Simulation summary

HSE06 hybrid DFT predicts that Ba2NPSr (space group P4/mmm) has a ΔEf of -0.73 eV atom⁻¹. PET-MAD-S 1.6 (machine-learned potential) gives GaGeNb10 (space group C2/m) a VRH shear modulus G of 44.95 GPa, a Young's modulus E in the Hill approximation of 122.0 GPa, a highest Γ-point phonon frequency of the simulation cell of 238.4 1/cm, an energy relative to the composition-weighted average of Nb5Ge and Nb5Ga in their Cmmm forms of 1.862 meV/atom, a Poisson's ratio (Hill) of 0.357 and an aggregate compressional wave velocity VP of 4.889 km/s. r2SCAN meta-GGA gives CoLa8Rh2 (space group C2/m) a ΔEf of -0.32 eV atom⁻¹. r2SCAN meta-GGA predicts that PdGaSn (space group F-43m) (on the lattice of PdAlSn) has a lowest optical phonon frequency at Γ (imaginary shown as negative) of 135.9 1/cm. r2SCAN meta-GGA gives Ca2Ir2Pu (space group Immm) a product of resistivity and electron mean free path along the least favourable axis of 112 ×10⁻¹⁶ Ω m². HSE06 hybrid DFT gives GdRbSe4 (space group P4/nbm) a calculated lowest direct bandgap of 2.16 eV. PET-OMAD-S (machine-learned potential) gives Pt2Mo-type MoNi2 (space group Immm) (-4.5% biaxial strain in the (001) plane) a strain energy of 71.62 meV/atom and an average in-plane stress (σxx + σyy)/2 (tensile > 0) of -21.16 GPa. r2SCAN+D3(BJ)-ATM predicts that neutral interstitial Cs in Cl6Cs2Se (space group Fm-3m) (36-site supercell, all Δμ = 0 relative to the elemental phases) (remark: doubtful: it includes the strain energy of another functional's geometry) has a ΔEf of -1.01 eV. r2SCAN with HSE06 band edges gives the Ni2Si/Si(100) contact, with segregated Bi (remark: this method failed its lab check) an electron Schottky barrier of 0.48 eV and a hole Schottky barrier of 0.64 eV. r2SCAN meta-GGA gives Pd5Sb3Sr2 (space group Ibam) a principal component of the electric field gradient at the strontium site of -2.31 ×10²¹ V/m², a ηQ(Sr) of 0.25, an absolute value of the nuclear quadrupole coupling constant of strontium of 17.0 MHz and a Sr NQR frequency ν_NQR (highest line) of 2.83 MHz. GGA-PBEsol predicts that FeNiPt2 (space group P4/mmm) has a ρ (I ∥ a) at room temperature of 4.1 μΩ-cm and a resistivity parallel to c at room temperature of 4.4 μΩ-cm. r2SCAN+rVV10 predicts that I5In4K (space group I4/m) has a me* (∥ ab) of 0.44 m0 and a conduction-band effective mass along c of 0.28 m0. r2SCAN meta-GGA gives Ac3I2O10 (space group I4/mmm) a 6d-projected local density of states at the Fermi level per eV per actinium atom of 0.010, a 5f-projected local density of states at the Fermi level per eV per actinium atom of 0.012, a 5p-projected local density of states at the Fermi level per eV per iodine atom of 0.076 and a 2p-projected local density of states at the Fermi level per eV per oxygen atom of 0.12. r2SCAN+rVV10 gives C28H38Cl2Cu2N2P2PtS2 (space group P-1) a B/G of 2.21, a longitudinal sound velocity vL of 3.10 km/s, a speed of sound (transverse waves) of 1.65 km/s, a mean sound velocity vm of 1.84 km/s, a Debye temperature (ΘD) of 249 K and a κ_min of 0.74 W/(m K). r2SCAN meta-GGA gives Ag2NY6 (space group P2_1/c) a bulk elastic modulus of 64 GPa. r2SCAN meta-GGA gives InNiS2 (space group Cc) a shear modulus of 18.4 GPa, a Young's modulus E of 50.7 GPa, a Poisson coefficient of 0.38, a density ρ of 4.79 g/cm^3, an incompressibility K of 70.2 GPa and a Ranganathan–Ostoja-Starzewski anisotropy index of 3.5.